Calculations on La$_3$BiO$_3$ in C2/m with hybrid DFT (HSE06) yield a unit cell volume of 626.7 Å³ and a number of formula units Z of 4.
With r²SCAN+rVV10, we obtain for CaY$_2$Se$_4$ in Cmmm a unit cell volume (Z = 2) of 379.7 Å³.
With DFT (LDA), we obtain for CuAu-ordered GaInP$_2$ in P$\bar{4}$m2 a conventional cell volume (4 atoms) of 88.95 Å³.
Calculations on HgCu4 in I4/m with hybrid DFT (HSE06) yield a unit cell volume of 138.0 Å³ and a number of atoms in the cell of 10.
Calculations on HfZr$_3$CN$_3$ in Pmm2 with DFT (PBEsol) yield a volume of the conventional unit cell (Z = 1) of 95.42 Å³.
With SCAN, we obtain for ZrSiC2 in P63mc a unit-cell volume (8 atoms) of 106.2 Å³.
Calculations on Sn$_3$Ge$_5$ in P$\bar{4}$3m with DFT (PBEsol) yield a unit cell volume of 216.8 Å³ and a number of formula units Z of 1.
With DFT (r2SCAN), we obtain for Ca3UO6 in R-3 a conventional cell volume (hexagonal axes) of 913.8 Å³, a number of formula units Z of 6 and a volume per atom of 15.23 Å³.
Calculations on C$_5$H$_{10}$N$_2$O$_6$ in P2$_1$ with CHGNet 0.3.0+D3(BJ) (machine-learned potential) (remark: doubtful: it relaxed to a cell whose proportions differ from the given one's by over 8%) yield a cell volume (Z = 2) of 395.5 Å³.
With DFT (PBEsol), we obtain for ScGa$_3$Al$_4$N$_8$ in Pm a unit cell volume of 180.0 Å³ and a number of atoms in the cell of 16.
Calculations on ZrTiNb2N4 in I-4m2 with DFT (PBEsol) yield a unit cell volume of 168.9 Å³ and a number of formula units Z of 2.
With PET-OMAD-S (machine-learned potential), we obtain for SnSb$_2$O$_6$ in C2/c a volume of the conventional unit cell of 462.4 Å³ and a number of formula units Z of 4.
Calculations on Co(OH)2 in C2/m with r²SCAN+U yield a unit cell volume (Z = 2) of 80.90 Å³.
With DFT (PBEsol), we obtain for BaMgAsH in P4/nmm a cell volume V of 177.8 Å³ and a number of formula units Z of 2.
Calculations on Zr$_4$N$_5$ in C2/m with MACE-MPA-0 (machine-learned potential) yield a unit cell volume of 240.0 Å³ and a number of formula units Z of 2.
Calculations on AgPb$_2$BrCl$_4$ in C2/m with r²SCAN+rVV10 yield a volume of the unit cell of 406.7 Å³ and a number of formula units Z of 2.